Calculated properties

SrMo2O5(SeO3)2 (No. 2) by r2SCAN+rVV10 and r2SCAN -> electron Frohlich coupling 6.80, hole Frohlich coupling 4.16, hole polaron binding 272 meV, hole polaron mass 8.0 m_e, mean longitudinal polar phonon 61 meV
CuGaTeSe (No. 24) by r2SCAN+rVV10 and r2SCAN -> electron Frohlich coupling 0.096, electron polaron binding 2.6 meV, electron polaron mass 0.077 m_e, hole Frohlich coupling 0.231, hole polaron binding 6.4 meV, mean longitudinal polar phonon 27 meV
Cu2GeS3 (No. 36) by r²SCAN -> electron Frohlich coupling 0.124, electron polaron binding 4.8 meV, electron polaron mass 0.16 m_e, mean longitudinal polar phonon 39 meV
KGaCr2O8 (C2/m) by r²SCAN -> electron Frohlich coupling 5.56, hole Frohlich coupling 5.40, hole polaron binding 286 meV, mean longitudinal polar phonon 50 meV
Dy2SnS5 (Pbam) by r²SCAN -> electron Frohlich coupling 0.641, electron polaron binding 22 meV, electron polaron mass 0.27 m_e, hole Frohlich coupling 1.21, hole polaron binding 42 meV, hole polaron mass 1.1 m_e
AgSbS3 (No. 148) by r2SCAN+rVV10 and r2SCAN -> electron Frohlich coupling 0.264, electron polaron binding 6.7 meV, electron polaron mass 0.11 m_e, hole Frohlich coupling 0.810, hole polaron binding 20 meV, mean longitudinal polar phonon 26 meV
t-Te by r2SCAN+rVV10 and r2SCAN -> electron Frohlich coupling 0.065, electron polaron binding 0.83 meV, electron polaron mass 0.066 m_e, hole Frohlich coupling 0.097, hole polaron binding 1.2 meV, hole polaron mass 0.14 m_e
yttrium copper sulfide YCuS2 (No. 19) by r²SCAN -> electron Frohlich coupling 1.03, electron polaron binding 38 meV, electron polaron mass 0.72 m_e, hole Frohlich coupling 1.50, hole polaron binding 55 meV, hole polaron mass 1.6 m_e